DFT results

RPBE gives ordered Si0.1Ge0.9 (Imm2) a conventional cell volume (20 atoms) of 483.6 Å³. GFN1-xTB (tight binding) gives Mo2S3Se (P3m1) (remark: doubtful: it relaxed to a cell whose proportions differ from the given one's by over 8%) a conventional cell volume of 110.7 Å³, a number of formula units Z of 1 and a volume per atom of 18.46 Å³. DFT (LDA) predicts that β-Sb2Te3 has a conventional cell volume of 621.7 Å³, a number of formula units Z of 4 and a volume per atom of 31.09 Å³. DFT-r2SCAN gives NbP (Pnma) a conventional cell volume of 121.4 Å³, a number of atoms in the cell of 8 and a volume per atom of 15.17 Å³. DFT-PBE gives zinc-blende ZnS (F-43m) a conventional cell volume (8 atoms) of 161.7 Å³. r²SCAN-L predicts that Ta2Au3 (I4/mmm) has a conventional cell volume (10 atoms) of 177.0 Å³. r²SCAN+rVV10 predicts that HfPt3S8 (P-3m1) has a conventional cell volume of 235.1 Å³ and a number of atoms in the cell of 12. DFT-r2SCAN predicts that ordered Hf0.5Zr0.5O2 (I-4m2) has a conventional cell volume (12 atoms) of 169.2 Å³. r²SCAN-L gives rock-salt ScAs (Fm-3m) a conventional cell volume of 163.7 Å³, a number of formula units Z of 4 and a volume per atom of 20.46 Å³. r²SCAN+D4 predicts that Te4O9 (R-3) has a conventional cell volume (hexagonal axes, 78 atoms) of 1101 Å³. DFT-r2SCAN predicts that Hf3Co2Ir (P4/mmm) has a conventional cell volume (Z = 1) of 98.88 Å³. PET-OMAD-S (machine-learned potential) gives Sc3AlN4 (Cmmm) a conventional cell volume of 167.7 Å³ and a number of atoms in the cell of 16. r²SCAN+U+rVV10 gives NiO2 (Fd-3m) a conventional cell volume (48 atoms) of 473.8 Å³. PET-OMAD-S (machine-learned potential) gives CdGePAs (C2) a conventional cell volume of 375.8 Å³ and a number of atoms in the cell of 16. PET-OMat-S (machine-learned potential) gives LaNiZnGe (R3m) a conventional cell volume (hexagonal axes) of 238.9 Å³, a number of formula units Z of 3 and a volume per atom of 19.91 Å³. r²SCAN+rVV10 predicts that C14H24Si2 (C2/m) has a conventional cell volume of 758.4 Å³ and a number of formula units Z of 2. DFT (LDA) gives Li2HgCl3I (P1) a conventional cell volume (7 atoms) of 177.1 Å³ and a volume per atom of 25.30 Å³. PET-OMat-S (machine-learned potential) predicts that TaW6Mo (R-3m) has a conventional cell volume (hexagonal axes) of 391.9 Å³ and a number of atoms in the cell of 24. PBE+D3(BJ) predicts that zinc-blende HgS has a conventional cell volume (Z = 4) of 206.5 Å³. PBE+D3(BJ) gives InTe (R3m) a conventional cell volume (hexagonal axes, 12 atoms) of 417.0 Å³ and a volume per atom of 34.75 Å³. DFT-HSE06 predicts that LaGaOSe2 (Pbcm) has a conventional cell volume (Z = 4) of 405.7 Å³ and a volume per atom of 20.29 Å³. DFT-r2SCAN gives PdNi2Ge2 (Pm) a conventional cell volume of 133.8 Å³ and a number of formula units Z of 2. DFT-PBEsol predicts that Ag3Hg2In3Se8 (P-4) has a conventional cell volume (16 atoms) of 442.6 Å³. r²SCAN+SOC gives LaAu3 (P6_3/mmc) a conventional cell volume of 180.4 Å³, a number of atoms in the cell of 8 and a volume per atom of 22.56 Å³. DFT-r2SCAN gives NaBiSSe (R3m) a conventional cell volume (hexagonal axes, Z = 3) of 303.6 Å³. DFT-PBEsol predicts that SrPtCu4 (P-6m2) has a conventional cell volume (Z = 1) of 95.25 Å³. DFT-PBE gives AuAlAsI (R3m) a conventional cell volume (hexagonal axes) of 341.2 Å³, a number of formula units Z of 3 and a volume per atom of 28.44 Å³. DFT-PBEsol predicts that ThRuSi3 (I4mm) has a conventional cell volume of 173.4 Å³ and a number of formula units Z of 2. r²SCAN+rVV10 predicts that CrSI (F-43m) has a conventional cell volume of 1227 Å³, a number of formula units Z of 16 and a volume per atom of 25.57 Å³. DFT-PBEsol predicts that vacancy-ordered double perovskite Cs2ZrBr6 (Fm-3m) has a conventional cell volume (Z = 4) of 1259 Å³ and a volume per atom of 34.96 Å³. DFT-PBEsol gives Al5PtPd2 (I4/mmm) a conventional cell volume (16 atoms) of 231.3 Å³. PET-OMat-S (machine-learned potential) predicts that Sc3CrN (Pm-3m) (remark: not the ground state) has a conventional cell volume of 86.58 Å³, a number of atoms in the cell of 5 and a volume per atom of 17.32 Å³.